DFT results

- Mg3Zr2TiN6 in No. 12: r2SCAN (remark: has imaginary modes) clamped-ion dielectric permittivity ε(∞) 8.45, real part of the refractive index 2.91, birefringence δ 0.541, reflectance R (hν < Eg) 0.238, electronic polarisability 22.3 Å³ per formula unit, highest infrared-active longitudinal optical mode frequency 705 cm^-1
- α-Mg3Sb2: HSE06 clamped-ion dielectric permittivity ε(∞) 11.6, real part of the refractive index 3.40, birefringence δ 0.215, reflectance R (hν < Eg) 0.298, electronic polarisability 24.1 Å³ per formula unit